DFT results

r2SCAN+rVV10 predicts that Ga2TeSeS in No. 9 has a modulus of elasticity in shear of 20.0 GPa, a Young's modulus of 50.2 GPa, a Poisson's ratio σ of 0.26, a mass per unit volume of 4.86 g cm⁻³, an inverse volume compressibility of 30.7 GPa and a universal anisotropy index A^U of 0.96.
HSE gives a neutral vacant Ta site (Va_Ta) (next to 4 Mo, 4 Ta and 6 W) in Ta3W2Mo in No. 6 (36-atom cell, from the pure elements) (remark: doubtful: it includes the strain energy of another functional's geometry) a formation energy E_f of 4.15 eV.
r²SCAN gives MgAu6Ga in No. 123 a resistivity–mean free path product along the worst axis of 10.3 ×10⁻¹⁶ Ω m².
r2SCAN+rVV10 predicts that MgSe2 in No. 194 has an energy above hull (E_hull) of 131 meV/atom, a cohesive energy of the solid of 3.28 eV atom⁻¹ and a mass per unit volume of 4.12 g cm⁻³.
r²SCAN predicts that Y3Pd20P6 in No. 225 has a Pd–P nearest-neighbor distance of 2.37 angstrom and an Y–Pd nearest-neighbor distance of 2.84 angstrom.
r2SCAN+rVV10 with HSE06 band edges predicts that cubic Ba2MgWO6(100) contacted by fcc Pt(100) (remark: this method failed a lab check: a barrier's change between two metals on one substrate) has a Schottky barrier height for electrons of 1.30 eV and a Schottky barrier height for holes of 2.98 eV.
r²SCAN gives MgMn5Se6 in No. 12 (at 300 K) an ω at 50% κph accumulation (100 nm grains) of 68 cm^-1 and an ω at 90% κph accumulation (100 nm grains) of 132 cm^-1.
r2SCAN+rVV10 predicts that Au(111) on IrO2(110) (rutile structure) has a separation work of 1.68 J/m², a work of adhesion (capped at twice the metal surface energy) of 1.68 J/m² and an interfacial separation of 1.70 angstrom.
r²SCAN predicts that Y3IrPd2 in No. 65 has a calculated electronic band gap of 0.00 eV.
DD-RSH-CAM predicts that Sb on Ti's site in ScTiSbO6 in P-31c (remark: further charges may be stable) has a (+/0) level relative to the valence band maximum of 4.21 eV.
r2SCAN+U gives Rb2Li2PuO4 in No. 12 a per-atom electron population of the occupied Rb(4p) states of 5.9, a normalized first moment of the occupied Rb 4p projected density of states about the VBM of -11.29 eV, a per-atom electron population of the occupied Pu(6d) states of 1.5, a normalized first moment of the occupied Pu 6d projected density of states about the VBM of -3.16 eV, a per-atom electron population of the occupied Pu(5f) states of 4.9 and a normalized first moment of the occupied Pu 5f projected density of states about the VBM of -1.05 eV.
r²SCAN predicts that La27Pt17Ge in No. 1 (remark: the magnetic order is undecided) has a net magnetization of 0.02 μB per atom.
r2SCAN+rVV10 predicts that Tl5CeSe4 in C2/m has a per-atom electron population of the occupied Se(4p) states of 4.5 and a centroid of the occupied Se 4p PDOS (EF = 0) of -2.71 eV.
r²SCAN gives BiIr2O6 in No. 162 a splitting between the top valence band and the next same-spin band of 0.11 eV.
r2SCAN+rVV10 gives ZnIn2Se4 in No. 82 an rms displacement of Zn along c at 298 K of 0.124 angstrom, an rms thermal displacement of Zn atoms normal to the c axis at 298 K of 0.120 angstrom, an rms displacement of In along c at 298 K of 0.111 angstrom, an rms thermal displacement of In atoms normal to the c axis at 298 K of 0.115 angstrom, an rms displacement of Se along c at 298 K of 0.111 angstrom and an rms thermal displacement of Se atoms normal to the c axis at 298 K of 0.110 angstrom.
r2SCAN+rVV10 gives TaMo3Se2S6 in No. 25 a DOS at EF with SOC of 0.22 per eV per atom.
r²SCAN predicts that K3Ca2HfO6 in No. 12 has a T_Curie of 98 K, a MFA critical temperature Tc of 133 K, a Curie-Weiss temperature θCW of 133 K and a magnon bandwidth W of 746 meV.
PET-MAD-S 1.6 (machine-learned potential) predicts that Sr2Ga2Al2Te5S3 in No. 1 has a volume per atom of 30.0 A^3/atom.
r2SCAN+rVV10 predicts that Pd5PtSe12 in No. 12 has a plasma frequency of 1.92 eV, a √⟨v_F²⟩ of 3.10 ×10⁵ m/s, a figure of merit ρ0λ of 47.0 ×10⁻¹⁶ Ω m², a minimum plasma frequency of 1.83 eV, a maximum plasma energy ħω_p of 2.02 eV and a best-axis ρλ of 44.4 ×10⁻¹⁶ Ω m².
r2SCAN+rVV10 gives delta-GeS2 in I41/acd (at 300 K) an ω at 50% κph accumulation of 33 cm^-1 and an ω at 90% κph accumulation of 84 cm^-1.
r²SCAN gives Zr3Fe2Si3 in No. 63 a bulk modulus B0 of 147 GPa.
HSE gives InPuSn2Cl8 in No. 2 a calculated minimum direct band gap of 2.86 eV.
r2SCAN+rVV10 gives InIr4Te8 in No. 216 an imaginary dielectric function ε2 (interband only) at 0.5 eV of 6.6, an imaginary dielectric function ε2 (interband only) at 0.75 eV of 13, an imaginary dielectric function ε2 (interband only) at 1 eV of 9.8, an imaginary dielectric function ε2 (interband only) at 1.25 eV of 15, an imaginary dielectric function ε2 (interband only) at 1.5 eV of 15 and an imaginary dielectric function ε2 (interband only) at 2 eV of 12.
r²SCAN predicts that Sr2Ir3O9 in No. 197 has an Ir–O nearest-neighbor distance of 1.96 angstrom and a Sr–O nearest-neighbor distance of 2.54 angstrom.